First-principles data

Hg₆Cs₂S₇ (P4₂nm) by revPBE → conventional cell volume 923.7 Å³, number of formula units Z 2, volume per atom 30.79 Å³
Cu2ZnZrS4 (I-42m) by DFT (LDA) → conventional cell volume 301.7 Å³, number of atoms in the cell 16
Ag₄Br₂I₅Cl (Cm) by rVV10 → conventional cell volume 764.5 Å³, number of atoms in the cell 24, volume per atom 31.86 Å³
ikunolite (Bi₄S₃) by r2SCAN+rVV10 → conventional cell volume (hexagonal axes, Z = 3) 598.3 Å³
Zn₂CdSe₂S (Cc) by DFT-r2SCAN → conventional cell volume 564.0 Å³, number of formula units Z 4
Zn₂Ni₉Sb (P4/mmm) by DFT-r2SCAN → conventional cell volume 138.5 Å³, number of formula units Z 1, volume per atom 11.54 Å³
YCu3Ni4O12 (Im-3) by DFT-r2SCAN → conventional cell volume (40 atoms) 366.0 Å³
MnNi10 (C2/m) by SevenNet-0 (machine-learned potential) → conventional cell volume (22 atoms) 239.0 Å³
TiCs₂Cl₄ (C2/c) by r2SCAN+U → conventional cell volume (84 atoms) 2772 Å³, volume per atom 33.00 Å³
Al₆Mg₂N (Fm3̄m) by DFT-HSE06 → conventional cell volume 579.3 Å³, number of formula units Z 4
FeCs₂BrF₆ (I4/mmm) by DFT-PBEsol → conventional cell volume 396.8 Å³, number of formula units Z 2
Ir₂MgP₂ (P3₂21) by DFT-r2SCAN → conventional cell volume (15 atoms) 254.1 Å³
MgSrF₄ (P4/mmm) by PET-MAD-S 1.6 (machine-learned potential) → conventional cell volume 77.82 Å³, number of formula units Z 1, volume per atom 12.97 Å³
La2VNiO6 (R-3) by PET-OMat-S (machine-learned potential) (remark: not the ground state) → conventional cell volume (hexagonal axes, 30 atoms) 366.4 Å³
IrCoMn₂ (I4̄m2) by DFT-r2SCAN → conventional cell volume 104.6 Å³, number of formula units Z 2
AgCu5 (R32) by OFR2 → conventional cell volume (hexagonal axes, Z = 3) 221.8 Å³
LiAgClBr (P3m1) by PBE+D3(BJ) → conventional cell volume 98.94 Å³, number of atoms in the cell 4
CrSi2-type NbGe₂ by DFT-r2SCAN → conventional cell volume (9 atoms) 145.5 Å³
Al₂WNbTi₂ (I4mm) by DFT-r2SCAN → conventional cell volume 390.6 Å³, number of formula units Z 4
LiC (R-3m) by DFT-r2SCAN → conventional cell volume (hexagonal axes) 105.0 Å³, number of formula units Z 6, volume per atom 8.750 Å³
BiAlKH (P3m1) by SevenNet-l3i5 (machine-learned potential) → conventional cell volume 111.3 Å³, number of formula units Z 1, volume per atom 27.84 Å³
Ti2CO (R-3m) by DFT-PBE → conventional cell volume (hexagonal axes) 121.2 Å³, number of atoms in the cell 12, volume per atom 10.10 Å³
cubic TiS₂ by DFT-HSE06 → conventional cell volume (48 atoms) 942.5 Å³
PuI₄O₁₂ (P4₂/n) by r2SCAN+rVV10 → conventional cell volume (Z = 2) 502.5 Å³
1T-PdSe₂ (P3̄m1) by DFT-PBEsol → conventional cell volume (3 atoms) 57.48 Å³, volume per atom 19.16 Å³
TaSiAs (P4/nmm) by DFT-PBEsol → conventional cell volume 94.88 Å³, number of atoms in the cell 6
Cu₃BrCl₂ (Imm2) by DFT-r2SCAN → conventional cell volume (Z = 2) 243.5 Å³
GaSe (C2/m) by DFT (LDA) → conventional cell volume 558.3 Å³, number of formula units Z 12
CdCu₂SiTe₄ (Fmm2) by PET-OMat-S+D3(BJ) (machine-learned potential) → conventional cell volume (32 atoms) 876.0 Å³
CuMo₄GeC₂ (P6̄m2) by MS-B86bl → conventional cell volume (8 atoms) 103.9 Å³
NpY₃K₄S₈ (R3̄m) by r2SCAN+rVV10 → conventional cell volume (hexagonal axes, Z = 3) 1243 Å³, volume per atom 25.89 Å³
CuMgSe₂ (Pmn2₁) by DFT-PBEsol → conventional cell volume (Z = 2) 182.9 Å³, volume per atom 22.86 Å³